Computed values

compound & symmetry & theory & ρph(300 K) along the best-conducting direction (r2SCAN, SOC-corrected where applicable) [μΩ-cm] \\
\hline
Ti2CH2 & P3m1, #156 & r2SCAN & 16.56 \\
rock-salt ScSe & Fm-3m & r2SCAN & 55.80 \\
niobium aluminum carbide Nb3AlC2 & P6_3/mmc, #194 & r2SCAN & 51.08 \\
La3AsS2 & Immm, #71 & r2SCAN & 17.37 \\